GGA-PBEsol run on NbCrPt6 (space group P4/mmm) finished: net magnetization = 0.4 μ_B/atom
r2SCAN+rVV10 run on monoclinic CsPbNpTe3 (space group P21/m, #11) finished: net magnetization = 0.7 μ_B/atom
r²SCAN run on Li7Ag2Ta15O44 (space group R3) finished: net magnetization = 0.0 μ_B/atom
r²SCAN run on hexagonal ScHgAl (space group P63/mmc, #194) (remark: the magnetic order is undecided) finished: net magnetization = 0.0 μ_B/atom
r2SCAN+rVV10 run on cubic Y2AuSn (space group Fm-3m, #225) finished: net magnetization = 0.2 μ_B/atom
r²SCAN run on Cs2LiFeCl6 (space group Fm-3m), (110) surface, 14.1 Å film (remark: not the ground state) finished: net magnetization = 0.5 μ_B/atom
r2SCAN+D4 run on hexagonal Gd5Si3 (space group P63/mcm, #193) finished: net magnetization = 4.8 μ_B/atom
r²SCAN run on BaCoNiAs2 (space group I-4m2) finished: net magnetization = 0.0 μ_B/atom
r²SCAN run on orthorhombic Tl2Cu2SnS4 (space group Ibam, #72) finished: net magnetization = 0.0 μ_B/atom
r²SCAN run on tetragonal Ti2Co (space group I4/mmm, #139), uniaxially strained by +2.4% along [110], zero transverse strain finished: net magnetization = 0.2 μ_B/atom
r²SCAN run on Ta2Ni3Si Laves phase finished: net magnetization = 0.5 μ_B/atom
r²SCAN run on monoclinic WNi2Rh6 (space group C2/m, #12) finished: net magnetization = 0.2 μ_B/atom